DFT results

Formula	Space group	System	Functional	Remark	Result
zinc blende CdSe	-	uniaxial strain ε = -3% along [111]	Stillinger-Weber (force field)	-	strain energy per atom 6.931 meV/atom; uniaxial normal stress (compression negative) -2.651 GPa
FeIr₃	Cmcm, #63	(001) plane strained biaxially by +2%, remaining dimensions unchanged	DFT-PBEsol	doubtful	strain energy per atom 22.85 meV/atom
BeTe	F4̄3m, #216	(111) plane strained biaxially by +1.5%, remaining dimensions unchanged	GFN1-xTB (tight binding)	-	strain energy per atom 6.607 meV/atom; average in-plane normal stress (+ tensile, − compressive) 3.187 GPa
CaF₂	Fm3̄m, #225	uniaxial strain ε = +2% along [110]	SevenNet-l3i5 (machine-learned potential)	-	strain energy per atom 1.423 meV/atom; uniaxial normal stress (compression negative) 1.626 GPa
Al3BP3As	Pmm2	+1.5% biaxial strain in the (001) plane	GFN1-xTB (tight binding)	-	strain energy per atom 3.021 meV/atom; average in-plane normal stress (+ tensile, − compressive) 1.662 GPa
3C-CSi	-	biaxially strained by +4.5% in the (111) plane	MEAM (force field)	-	strain energy per atom 55.62 meV/atom; average in-plane normal stress (+ tensile, − compressive) 18.18 GPa
InGa6P3As4	R3m	+1% biaxial strain in the (0001) plane	PET-OMAD-S+D3(BJ) (machine-learned potential)	-	strain energy per atom 2.003 meV/atom; average in-plane normal stress (+ tensile, − compressive) 1.496 GPa
rock salt PbSe	-	biaxially strained by +1.2% in the (110) plane	GFN1-xTB (tight binding)	-	strain energy per atom 4.040 meV/atom; average in-plane normal stress (+ tensile, − compressive) 2.052 GPa
K2NiF4-type Ca₂GeO₄	-	(001) plane strained biaxially by +1.5%, remaining dimensions unchanged	PET-OMat-S (machine-learned potential)	-	strain energy per atom 4.557 meV/atom; average in-plane normal stress (+ tensile, − compressive) 3.874 GPa
zinc blende MgSe	-	(110) plane strained biaxially by +3%, remaining dimensions unchanged	DFT (LDA)	-	strain energy per atom 14.71 meV/atom; average in-plane normal stress (+ tensile, − compressive) 3.114 GPa
AsIrTe	Pmn2₁, #31	biaxially strained by -1% in the (100) plane	DFT-r2SCAN	-	strain energy per atom 3.779 meV/atom; average in-plane normal stress (+ tensile, − compressive) -2.977 GPa
AlAs₂B	P4̄m2, #115	uniaxial strain ε = -0.8% along [001]	DFT-r2SCAN	-	strain energy per atom 0.602 meV/atom; uniaxial normal stress (compression negative) -1.307 GPa